Calculated properties

Task: estimate the DFT-r2SCAN result for Au₂Pd₂Sr₅ (Cmce, no. 64).
Answer: average Bader volume of Sr 21.5 Å³, average Bader volume of Pd 37.7 Å³ and average Bader volume of Au 44.6 Å³

Q: What does r2SCAN+rVV10 give for BaKS₄U (I4mm, no. 107)?
A: The average Bader volume of K is 22.7 Å³, the average Bader volume of Ba is 29.6 Å³, the average Bader volume of U is 17.7 Å³ and the average Bader volume of S is 34.9 Å³.